Compound  Symmetry  Case  Functional  Remark  Result
Cr2La2BaO7  I4/mmm, #139  -  r2SCAN+U shifted to the HSE06 gap  -  refractive index at long wavelengths 2.14; electronic permittivity 4.58; refractive index at 589 nm 2.19; birefringence at long wavelengths 0.047; birefringence at 589 nm 0.052; Abbe number 31
SrRb3Cs3I8  R-3m, #166  -  r2SCAN+rVV10  -  energy of formation -1.77 eV/atom
TiMnN2  Pnma, #62  -  r²SCAN  -  plasma frequency 3.33 eV; rms Fermi velocity 4.25 ×10⁵ m/s; resistivity times mean free path 19.6 ×10⁻¹⁶ Ω m²; lowest plasma frequency 0.63 eV; highest plasma frequency 5.29 eV; resistivity times mean free path along best axis 8.37 ×10⁻¹⁶ Ω m²
a-SiAlTaOx (Si:Al:Ta = 65:29:6)  -  -  r²SCAN  a learned potential made the glass  calculated gap with tail states 4.334 eV
Ni3Cu2Co2  R3m, #160  -  SevenNet-l3i5 (machine-learned potential)  -  bulk modulus 206 GPa
Cu2BaP4(010) surface  Fddd, #70  outermost layer 2 P, subsurface BaCu2  r²SCAN  -  tensile surface stress averaged over directions 0.5 N/m
W2Sr3N6  I4/mmm, #139  -  r²SCAN  -  permittivity at 633 nm (ε1) 8.7; permittivity at 633 nm (ε2) 3.6
C  Fd-3m, #227  C–Mg defect pair (C_i–Mg_C)  HSE  Mg_C–C_i(+1) has rearranged away from the named sites  net spin moment (charge +1) 1 μB
ZrLu2O5  P-1, #2  -  r²SCAN  -  net moment 0.00 μB/atom
AlPt6Pd2  P42/mnm, #136  -  r²SCAN  -  states at the Fermi level per eV per atom of its element (Pd 4d) 1.00; states at the Fermi level per eV per atom of its element (Pt 5d) 1.01; states at the Fermi level per eV per atom of its element (Al 3p) 0.14
Fe4WTi  F-43m, #216  -  r2SCAN with spin–orbit coupling  -  orbital moments (spins along a, Ti) -0.027 μB; orbital moments (spins along a, W) 0.095 μB; orbital moments (spins along a, Fe) 0.053 μB
BaSr2Ca2F10  I4/mmm  -  r²SCAN  -  energy above hull 32 meV/atom; cohesive energy 5.44 eV/atom; density 4.10 g/cm³
PdMn3O8  R-3m, #166  -  r2SCAN+U+rVV10  -  gap slope with pressure -28.4 meV/GPa; calculated gap slope with log volume 1.35 eV; calculated least direct gap slope with log volume 1.36 eV; log moment slope with log volume 0.11; hydrostatic bulk modulus 47.4 GPa
GaYCaGe  Amm2, #38  -  r²SCAN  -  electrons per atom (filled shells, Ge 4s) 1.4; band centre from the Fermi level (filled shells, Ge 4s) -8.62 eV; electrons per atom (filled shells, Ge 4p) 3.3; band centre from the Fermi level (filled shells, Ge 4p) -2.48 eV
CsTi3O19P5  Cm, #8  -  r²SCAN  -  static permittivity 11.7
Ga4BP5(11-20) surface  R3m, #160  7.4 Å thick film  optB86b-vdW  doubtful: it includes the strain energy of another functional's geometry  surface energy 0.82 J/m2
CrTaSi3C5  P3m1, #156  -  r²SCAN  -  calculated band gap 0.00 eV
PuNaCl6  Fm-3m, #225  -  r2SCAN+rVV10  -  nearest neighbours (Pu–Cl) 2.51 Å; nearest neighbours (Na–Cl) 2.76 Å
MoMn8Ru3  P3m1  -  r²SCAN  -  states at the Fermi level 0.81 per eV per atom
Ag4Te2SeS5  Amm2, #38  -  r2SCAN+rVV10  -  unscreened plasma energy of free electrons 1.32 eV; least unscreened plasma energy over polarisations 0.70 eV; lowest plasmon 16.46 eV; sunlight absorbed by an opaque piece 65 %; daylight through a 10 nm film 44 %; width of hyperbolic range 0.04 eV
La3FeGa3Ge2  P-62m  -  r²SCAN  -  energy of formation -0.64 eV/atom
Al4GaN2P3  I-4m2, #119  -  GGA-PBEsol  -  calculated band gap 0.00 eV
CdYbK2As2  P-4m2, #115  -  r2SCAN+rVV10  -  band centre from the valence band top (filled shells, Cd 4d) -9.53 eV; electrons per atom (filled shells, As 4s) 1.6; band centre from the valence band top (filled shells, As 4s) -10.87 eV; electrons per atom (filled shells, As 4p) 4.3; band centre from the valence band top (filled shells, As 4p) -2.56 eV
Hg2Ba  Imma, #74  -  HSE  -  volume 31.9 Å³/atom